Calculated properties

Within r2SCAN+U+rVV10, the thallium calcium iron chloride Tl2CaFeCl6 [P21/c] is found to have a volume of the conventional unit cell (Z = 2) of 522.2 Å³.
the strontium scandium niobium oxide Sr2ScNbO6 [C2/m] was studied in MACE-MPA-0 (machine-learned potential), where its volume of the unit cell equals 271.5 Å³, its number of formula units Z equals 2 and its volume per atom equals 13.58 Å³.
La2PtSe [R-3m] was studied in PET-OMat-S (machine-learned potential), where its conventional cell volume (hexagonal axes, 12 atoms) equals 345.2 Å³.
SnPtS4 [P3m1] was studied in PBE+D3(BJ), where its cell volume equals 123.0 Å³ and its number of atoms in the cell equals 6.
the tin carbide Sn2C3 [Imma] was studied in r2SCAN+D3(BJ)-ATM, where its volume of the unit cell (20 atoms) equals 390.8 Å³ and its volume per atom equals 19.54 Å³.
Ge2W [I4/mmm] was studied in GGA-PBEsol, where its unit cell volume (6 atoms) equals 89.47 Å³.
Within HSE, HfTi3V2Ta4C10 [Pm] is found to have a volume of the conventional unit cell of 208.0 Å³ and a number of formula units Z of 1.
Sc3Se4 [I4/mmm] was studied in r²SCAN, where its volume of the unit cell (14 atoms) equals 315.6 Å³ and its volume per atom equals 22.54 Å³.
intermetallic Mg2AuAg [Fm-3m] was studied in r²SCAN, where its unit cell volume (16 atoms) equals 282.3 Å³ and its volume per atom equals 17.64 Å³.
Hf24Si15Sb [Imm2] was studied in r²SCAN, where its cell volume equals 1455 Å³, its number of formula units Z equals 2 and its volume per atom equals 18.19 Å³.
intermetallic Mo2PtCu [Pmm2] was studied in r²SCAN, where its unit-cell volume equals 57.80 Å³, its number of atoms in the cell equals 4 and its volume per atom equals 14.45 Å³.
Within LDA, gadolinium arsenide [Fm-3m] is found to have a volume of the unit cell of 189.6 Å³ and a number of atoms in the cell of 8.